Computed values

| crystal | symmetry | functional | reflectance (450 nm) [%] | reflectance (550 nm) [%] | reflectance (633 nm) [%] | reflectance (650 nm) [%] |
|---|---|---|---|---|---|---|
| hexagonal CePt5 | #191 | DFT (r2SCAN) | 61 | 66 | 65 | 65 |
| Fe4Ga | I4/m | DFT (r2SCAN) | 52 | 53 | 54 | 55 |
| AuSbTe2 | R-3m | r²SCAN+rVV10 | 84 | 84 | 83 | 82 |
| Nb3Mo | P4/mmm | DFT (r2SCAN) | 60 | 58 | 58 | 58 |
| monoclinic Pd3S2 | #15 | DFT (r2SCAN) | 42 | 50 | 54 | 54 |
| Ca2Pd2Sn | Immm | DFT (r2SCAN) | 46 | 53 | 59 | 61 |
| La2Ir4Ga3Ge | P-4m2 | DFT (r2SCAN) | 51 | 51 | 56 | 57 |
| cubic tin | #221 | DFT (r2SCAN) | 92 | 93 | 94 | 94 |
| Mg6AlO8 | Fm-3m | DFT (r2SCAN) | 2 | 1 | 2 | 2 |
| LaZrAl4 | F-43m | DFT (r2SCAN) | 62 | 58 | 60 | 59 |
| tetragonal La2Pt3AuAl4 | #115 | DFT (r2SCAN) | 53 | 54 | 63 | 63 |
| tetragonal HfRu2RhB | #123 | DFT (r2SCAN) | 50 | 45 | 45 | 45 |
| CaLaAu2Sb2 | P63/mmc | r²SCAN+rVV10 | 47 | 37 | 37 | 38 |
| rhombohedral Zr2NiAl3 | #166 | DFT (r2SCAN) | 49 | 48 | 52 | 53 |
| BaPtCuBi2 | P21/m | r²SCAN+rVV10 | 44 | 43 | 41 | 41 |
| tetragonal Ba2LaAg2TaO8 | #123 | DFT (r2SCAN) | 11 | 8 | 12 | 14 |
| orthorhombic Cu11As3 | #38 | DFT (r2SCAN) | 56 | 60 | 60 | 60 |
| cubic RhCu3 | #221 | DFT (r2SCAN) | 54 | 60 | 64 | 65 |
| tetragonal Ti2CuAl | #123 | DFT (r2SCAN) | 48 | 48 | 48 | 49 |
| orthorhombic TaNb6Sb | #38 | DFT (r2SCAN) | 51 | 54 | 61 | 61 |
| hexagonal MgFe6Ge6 | #191 | DFT (r2SCAN) | 48 | 49 | 53 | 53 |
| hexagonal carbon | #194 | r²SCAN+rVV10 | 23 | 23 | 24 | 24 |
| tetragonal BaAg2Sb2 | #129 | r²SCAN+rVV10 | 46 | 39 | 36 | 34 |
| tetragonal BaPd2Zn2 | #139 | DFT (r2SCAN) | 44 | 59 | 61 | 61 |
| SrYSb | I4/mmm | r²SCAN+rVV10 | 39 | 33 | 25 | 25 |
| Ba3Au2Zn4 | C2/m | DFT (r2SCAN) | 55 | 66 | 64 | 64 |
| CaMg2Cu2Si2 | R-3m | DFT (r2SCAN) | 55 | 43 | 42 | 42 |
| hexagonal ScBC | #194 | DFT (r2SCAN) | 52 | 53 | 55 | 55 |
| LaRh2GeBi | P4/nmm | DFT (r2SCAN) | 44 | 42 | 44 | 45 |
| orthorhombic ordered Nb3Sn0.75Ge0.25 | #47 | DFT (r2SCAN) | 53 | 55 | 56 | 56 |
| tetragonal PdPt4InGe | #123 | DFT (r2SCAN) | 62 | 58 | 59 | 59 |
| tetragonal Ba2Zn3Sn4Ge | #115 | DFT (r2SCAN) | 57 | 57 | 57 | 58 |